an orthorhombic Ag2GeS3(100)/monoclinic HfO2(11-1) junction was studied in r2SCAN+rVV10 with HSE06 band edges, where its valence band lineup (Ag2GeS3 measured from HfO2) equals 2.21 eV and its conduction band lineup (Ag2GeS3 measured from HfO2) equals -1.84 eV. Ag6GaGe (space group P-6m2) was studied in DFT-r2SCAN, where its formation energy per atom equals 0.1 eV atom⁻¹. Ti5Ga2Si (space group I4/mcm) was studied in DFT-r2SCAN, where its average volume per atom equals 16 Å^3/atom. monoclinic barium iron sulfide Ba7Fe6S14 (space group C2/c) was studied in r2SCAN+rVV10, where its electron effective mass me* at 6° from a equals 17 m0 and its electron effective mass along the b axis equals 21 m0. Within DFT-r2SCAN, tetragonal zinc orthostannate (Zn2SnO4) (space group P4122) is found to have a specific heat c at room temperature of 0.443 J/(g K). triclinic C4H12BKO12Sr (space group P1) was studied in r2SCAN+rVV10, where its second-order elastic constant C24 equals 1.6 GPa, its second-order elastic constant C25 equals 1.2 GPa, its second-order elastic constant C26 equals 1.1 GPa, its second-order elastic constant C34 equals 2.3 GPa, its second-order elastic constant C35 equals 2.5 GPa and its second-order elastic constant C36 equals 5.9 GPa. triclinic RbOsH2Cl8 (space group P-1) was studied in r2SCAN+rVV10, where its Neel temperature equals 38 K, its mean-field ordering temperature equals 68 K, its paramagnetic Curie temperature θp equals -72 K, its magnon bandwidth equals 12 meV, its maximum magnon propagation speed equals 8.6 km s⁻¹ and its spin-wave velocity along the slowest direction equals 2.1 km s⁻¹. Within PBEsol+DMFT, monoclinic intermetallic Mn2W5 (space group C2/m) (in the V2W5 lattice) is found to have a maximum PM-phase persistent d-shell moment of 1.246 μ_B, a largest instantaneous d-electron local moment of 2.300 μ_B and a QP mass enhancement of 2.021. tetragonal barium bismuth niobate (BaBi2Nb2O9) (space group I4/mmm) was studied in DFT-r2SCAN, where its energy separation between the two highest valence bands equals 0.00 eV. orthorhombic In2SeMoO8 (space group Cmmm) was studied in DFT-r2SCAN (remark: without LO-TO splitting), where its highest-frequency Γ mode without LO–TO splitting equals 798 cm^-1. Within r2SCAN+SOC, p-type conduction in orthorhombic Cu3VSe2S2 (space group Cmm2) (remark: The undoped crystal's own electrons and holes change the coefficient by 10 μV/K or more up to 10¹⁸ per cm³ at 900 K, and the second set's often at heavier doping and lower temperature too. Those values hang on the gap, and on giving electrons and holes the same relaxation time. r2SCAN usually makes a gap too narrow. HSE06 gives these bands a gap of 1.77 eV) is found to have a 300 K Seebeck coefficient when doped to 1e+18 carriers per cubic centimeter of 528 μV K⁻¹, a 300 K Seebeck coefficient when doped to 1e+19 carriers per cubic centimeter of 337 μV K⁻¹, a 300 K Seebeck coefficient when doped to 1e+20 carriers per cubic centimeter of 182 μV K⁻¹ and a 300 K Seebeck coefficient when doped to 1e+21 carriers per cubic centimeter of 70 μV K⁻¹. monoclinic lithium lutetium tungsten oxide LiLuW2O8 (space group P2/c) was studied in DFT-r2SCAN, where its energy above the convex hull equals 0.0 meV per atom, its cohesion energy equals 6.45 eV atom⁻¹, its volumetric mass density equals 7.89 g cm⁻³ and its formation energy with SOC equals -2.726 eV atom⁻¹. Within r2SCAN, Reuss's bound at 300 K, orthorhombic Cu2SiSe2S (space group Cmc21) is found to have a Reuss bulk modulus KR at room temperature (r2SCAN) of 72.7 GPa. Within DFT-PBEsol, a Ca-on-Ru substitution (CaRu) in rutile ruthenium dioxide (on 1 of 8 sublattice sites) is found to have an a of 4.566 Å, a lattice parameter c of 3.083 Å, an avg. dopant–NN distance (6 neighbors) of 2.204 Å and an atomic volume change ΔΩ/Ω0 of 4.237 %. Sc2PTe (space group R3m) was studied in DFT-r2SCAN, where its Sc 3d PDOS at EF (states/eV/Sc atom) equals 0.92, its P 3p PDOS at EF (states/eV/P atom) equals 0.046, its Te 5s PDOS at EF (states/eV/Te atom) equals 0.004 and its Te 5p PDOS at EF (states/eV/Te atom) equals 0.048. Within DFT-HSE06, K3ScSi2O7 (space group P63/mmc) is found to have an optical dielectric constant of 2.66, a real part of the refractive index of 1.63, a n_max − n_min of 0.017, a below-bandgap Fresnel reflectance of 0.057 and an electronic polarizability of 15.9 Å³ per formula unit. Within PET-OMat-S (machine-learned potential), orthorhombic SiGe (space group Imm2) ((001) plane strained biaxially by -2.4%) is found to have a lowest optical phonon frequency at Γ (imaginary shown as negative) of 94.25 cm^-1. tetragonal tungsten oxytetrabromide (WOBr4) (space group I4/m) was studied in r2SCAN+rVV10, where its occupation n_5d per W atom equals 3.7, its occupied W 5d band center relative to the valence band maximum equals -3.79 eV, its occupation n_2p per O atom equals 4.7, its occupied O 2p band center relative to the valence band maximum equals -4.36 eV, its occupation n_4p per Br atom equals 5.2 and its occupied Br 4p band center relative to the valence band maximum equals -1.64 eV. Within DFT-r2SCAN, Zr4Al (space group I4/m) is found to have an electric field gradient Vzz at Zr of 0.76 ×10²¹ V/m², an EFG asymmetry (Zr) of 0.44, an absolute value of eQV_zz/h at the zirconium nucleus of 3.24 MHz, a highest zero-field quadrupole resonance frequency of the Zr nuclei of 0.938 MHz and an electric field gradient Vzz at Al of 0.00 ×10²¹ V/m². Se vacancy in W2MoSe2S4 (space group P-6m2) was studied in DD-RSH-CAM, where its acceptor ionization energy (0/−) equals 1.38 eV and its transition level ε(0/−) measured down from the CBM equals 0.18 eV. triclinic Ni3Mn2Nb(PO4)6 (space group P1) was studied in r2SCAN+U, where its second-order elastic constant C44 equals 45.2 GPa, its second-order elastic constant C55 equals 44.2 GPa, its second-order elastic constant C66 equals 45.3 GPa, its second-order elastic constant C14 equals 12.2 GPa, its second-order elastic constant C15 equals -1.0 GPa and its second-order elastic constant C16 equals 11.6 GPa. tetragonal intermetallic Zr2Pd2GaBi(101) surface (space group I-42d) (ZrBi-terminated, with Pd and ZrGa beneath, from the bulk band edges) was studied in DFT-HSE06, where its surface electron affinity (EA) equals 3.6 eV. Holes in Y4C7 (space group P21/c) was studied in HSE06+SOC, where its 300 K Seebeck coefficient when doped to 1e+18 carriers per cubic centimeter equals 424 μV K⁻¹, its 300 K Seebeck coefficient when doped to 1e+19 carriers per cubic centimeter equals 232 μV K⁻¹, its 300 K Seebeck coefficient when doped to 1e+20 carriers per cubic centimeter equals 78 μV K⁻¹ and its 300 K Seebeck coefficient when doped to 1e+21 carriers per cubic centimeter equals 32 μV K⁻¹. Within revTPSS, CsCN5O2 (space group Cc) is found to have a calculated band gap of 3.2 eV. cubic RuAl(111) on top of rhombohedral Bi2Te3(0001) was studied in r2SCAN+rVV10, where its minimum distance across the interface d_min equals 2.60 Å. orthorhombic nickel oxide Ni3O4(201) surface (space group Cmmm) (O-terminated, with Ni3O2 beneath, from the bulk band edges) was studied in r2SCAN+U, where its surface ionisation energy equals 6.2 eV. Within DFT-r2SCAN, monoclinic intermetallic Ca8Pd2Au (space group Cm) is found to have a plasma frequency ωp of 2.56 eV, a root-mean-square Fermi velocity of 3.56 ×10⁵ m/s, a ρ0 × λ of 28.3 ×10⁻¹⁶ Ω m², a ħω_p,min of 2.55 eV, a largest principal plasma frequency of 2.58 eV and a product of resistivity and electron mean free path along the most favourable axis of 27.6 ×10⁻¹⁶ Ω m². monoclinic C2Br6Zn (space group P21/c) (at 2 GPa) was studied in M06-SX, where its calculated band gap equals 3.8 eV. Within DFT-r2SCAN, orthorhombic intermetallic LaNiAl4 (space group Pmma) is found to have an average volume per atom of 18 Å^3/atom. monoclinic intermetallic Sm4Pd10In21 (space group C2/m) was studied in DFT-r2SCAN, where its DOS at EF equals 0.31 per eV per atom. Within DFT-r2SCAN, Mn6NiGaN2 (space group Fm-3m) is found to have an average partial charge on manganese by Bader partitioning of 0.77 e, an average partial charge on nickel by Bader partitioning of -0.69 e, an average partial charge on gallium by Bader partitioning of -0.60 e and an average partial charge on nitrogen by Bader partitioning of -1.67 e. Within DFT-HSE06, LaAu4Al3 (space group P4/mmm) is found to have a calculated band gap of 0.0 eV.